At the r²SCAN level, LaMgAg$_2$ in Fm$\bar{3}$m shows a states at the Fermi level of 1.10 per eV per atom.
According to r²SCAN, Ti$_3$GaH in Pm$\bar{3}$m has a states at the Fermi level of 0.77 per eV per atom.
At the r²SCAN level, BaPtAsO$_6$ in P312 shows a states at the Fermi level of 0.14 per eV per atom.
At the r²SCAN level, NdMn$_6$Ge$_6$ in P6/mmm shows a states at the Fermi level of 0.35 per eV per atom.
At the r²SCAN level, Ca2Ru2GeSi in P4mm shows a states at the Fermi level of 0.33 per eV per atom.
According to r²SCAN, G-phase Sc$_6$Co$_{16}$Si$_7$ has a states at the Fermi level of 0.67 per eV per atom.
According to r²SCAN, BaPd2Si2 in C2/m has a states at the Fermi level of 0.31 per eV per atom.
At the r²SCAN level, TiTa$_3$Cr$_8$ in R3m shows a states at the Fermi level of 0.64 per eV per atom.
According to r²SCAN, TaWIr2 in Pmmm has a states at the Fermi level of 0.60 per eV per atom.
According to r²SCAN, Ta$_3$Cu in Cmmm has a states at the Fermi level of 0.84 per eV per atom.
According to r²SCAN, ScCoGe$_2$ in Pbam has a states at the Fermi level of 0.37 per eV per atom.
According to r²SCAN, HfTaNb$_2$ in Fm$\bar{3}$m has a states at the Fermi level of 1.67 per eV per atom.
At the r²SCAN level, Hf6CO in P-31c shows a states at the Fermi level of 0.22 per eV per atom.
At the r²SCAN level, HfMnZn$_{11}$ in C2/m shows a states at the Fermi level of 0.24 per eV per atom.
According to r²SCAN, NaEuPt2P2 in P63/mmc has a states at the Fermi level of 0.79 per eV per atom.
According to r²SCAN, IrPt$_2$Zn$_3$ in Cmmm has a states at the Fermi level of 0.16 per eV per atom.
At the r²SCAN level, BaMgIn in C2/m shows a states at the Fermi level of 0.81 per eV per atom.
According to r²SCAN, Ba6IrAu2 in Pnnm has a states at the Fermi level of 0.54 per eV per atom.
According to r²SCAN, RuNb$_4$S$_8$ in P6$_3$/mmc has a states at the Fermi level of 0.25 per eV per atom.
At the r²SCAN level, MoPt6Cu in P4/mmm shows a states at the Fermi level of 0.75 per eV per atom.
At the r²SCAN level, GdNi$_2$P$_2$ in I4/mmm shows a states at the Fermi level of 0.31 per eV per atom.
According to r2SCAN+rVV10, La$_3$ZrAs$_4$ in Cmmm has a states at the Fermi level of 0.27 per eV per atom.
According to r²SCAN, Sc$_2$Hf$_4$In$_3$N$_3$ in C2/c has a states at the Fermi level of 0.26 per eV per atom.
At the r²SCAN level, V3WMn2 in P4/mmm shows a states at the Fermi level of 0.36 per eV per atom.